First-principles data

Formula & Space group & Theory & Mean spins within spheres (V) [μB] \\
\hline
orthorhombic PdVTi$_3$ & Ima2, No. 46 & r2SCAN meta-GGA & 0.30 \\